boron carbide (B$_{4}$C) (Cm, monoclinic) was studied in LAK, where its volume of the conventional unit cell equals 219.0 Å³ and its number of atoms in the cell equals 30. Within r2SCAN meta-GGA, Pb$_{2}$Ir$_{2}$O$_{7}$ (Fd$\bar{3}$m, cubic) is found to have a volume of the conventional unit cell of 1084 Å³ and a number of atoms in the cell of 88. Within DFT (PBE), EuAgP (P6$_{3}$/mmc, hexagonal) is found to have a volume of the conventional unit cell of 133.6 Å³, a number of formula units Z of 2 and a volume per atom of 22.26 Å³. Within TM, Cs$_{2}$Cd$_{2}$AsBi (P4mm, tetragonal) is found to have a volume of the conventional unit cell of 203.1 Å³ and a number of formula units Z of 1. Within DFT (PBEsol), Ga3AlP3N (Pmm2) is found to have a volume of the conventional unit cell of 139.0 Å³ and a number of formula units Z of 1. Within LDA+U, Cu$_{2}$WS$_{2}$Se$_{2}$ (Fmm2, orthorhombic) is found to have a volume of the conventional unit cell (Z = 4) of 587.6 Å³. Within PBE+D3(BJ), Li$_{2}$N$_{3}$ (C2/m, monoclinic) is found to have a volume of the conventional unit cell of 175.4 Å³ and a number of formula units Z of 4. Within r2SCAN+rVV10, TlSO2Br (Pmmn) is found to have a volume of the conventional unit cell (Z = 2) of 226.1 Å³. Within PET-OMat-S (machine-learned potential), MgPd5Te (P4/mmm) is found to have a volume of the conventional unit cell of 121.7 Å³, a number of formula units Z of 1 and a volume per atom of 17.39 Å³. Ti$_{4}$RuAlN$_{2}$ (P$\bar{6}$m2, hexagonal) was studied in DFT (PBEsol), where its volume of the conventional unit cell (Z = 1) equals 99.02 Å³. Zr4Nb2Ge3C3 (C2/c) was studied in r2SCAN meta-GGA, where its volume of the conventional unit cell equals 754.1 Å³ and its number of formula units Z equals 4. Within HSE06 hybrid DFT, famatinite-type Cu$_{3}$SbSe$_{4}$ is found to have a volume of the conventional unit cell of 367.0 Å³, a number of formula units Z of 2 and a volume per atom of 22.94 Å³. calcium metasilicate (CaSiO$_{3}$) (C2/c, monoclinic) was studied in r2SCAN meta-GGA, where its volume of the conventional unit cell (Z = 8) equals 500.0 Å³ and its volume per atom equals 12.50 Å³. Rb$_{2}$TcI$_{5}$Br (I4mm, tetragonal) was studied in r2SCAN+rVV10, where its volume of the conventional unit cell (Z = 2) equals 690.3 Å³. Within DFT (PBEsol), SrBaSSe (R3m, rhombohedral) is found to have a volume of the conventional unit cell (hexagonal axes) of 369.0 Å³, a number of formula units Z of 3 and a volume per atom of 30.75 Å³. Within r2SCAN+rVV10, sodium trihydrogen selenite (NaH$_{3}$Se$_{2}$O$_{6}$) (P2$_{1}$/c, monoclinic) is found to have a volume of the conventional unit cell (24 atoms) of 274.3 Å³.